First-principles data

Formula; Space group; Functional; E above hull [meV atom⁻¹]; Cohesive energy per atom [eV per atom]; Density of states at the Fermi energy [per eV per atom]; Sommerfeld constant without mass enhancement [mJ/(mol K²)]; D_calc [g/cm3]
Nb8Ru; I4/mmm; r2SCAN; 0.0; 6.55; 0.91; 19.35; 8.94
CoLa2RuSi2; P-4m2; r2SCAN; 8; 5.44; 0.37; 5.28; 6.59
LaSc2Y5; Pbam; r2SCAN; 74; 4.00; 1.02; 19.20; 4.39
Al4BaCoSi2; P4/mmm; r2SCAN; 63; 4.15; 0.29; 5.44; 4.09